Simulation summary

Fe$_{5}$NiGa$_{2}$ in I4/mmm (-1% biaxial strain in the (100) plane) was studied in CHGNet 0.3.0 (machine-learned potential) (remark: without LO-TO splitting), where its highest zone-center phonon frequency equals 216 cm⁻¹.
Electrons in BaSr3Ti4O12 in P4/mmm was studied in HSE06 + SOC, where its Seebeck coefficient at 300 K (doping 1e+18 per cm³) equals -588 μV/K, its Seebeck coefficient at 300 K (doping 1e+19 per cm³) equals -391 μV/K, its Seebeck coefficient at 300 K (doping 1e+20 per cm³) equals -205 μV/K and its Seebeck coefficient at 300 K (doping 1e+21 per cm³) equals -75 μV/K.
Within r2SCAN+U, Sr$_{4}$Ca$_{4}$Co$_{5}$Fe$_{3}$O$_{24}$ in P1 is found to have a net magnetic moment of 0.68 μB per atom.
LaInGa$_{2}$ in P4/mmm was studied in r²SCAN, where its reflectance (450 nm) equals 73 %, its reflectance (550 nm) equals 74 %, its reflectance (633 nm) equals 74 % and its reflectance (650 nm) equals 74 %.
K$_{3}$TbBi$_{2}$Te$_{6}$ in C2/m was studied in r2SCAN+rVV10, where its formation energy equals -1.04 eV per atom.
Within r²SCAN, Fe$_{6}$WO$_{12}$ in R$\bar{3}$ is found to have a shear modulus of 85 GPa and a Young's modulus of 225 GPa.
La$_{2}$Mn$_{3}$RhP$_{4}$ in P$\bar{4}$m2 was studied in r²SCAN, where its site moments (Rh) equals 0.13 μB.
Within r²SCAN, Tb$_{4}$PtGa$_{12}$ in Im$\bar{3}$m is found to have a phonon energy below which half of the resistivity at 77 K lies of 12 meV.